When ilmenite NaSbO3 [R-3, #148] is calculated with r2SCAN+rVV10, the unit cell volume (hexagonal axes, 30 atoms) is 383.1 Å³.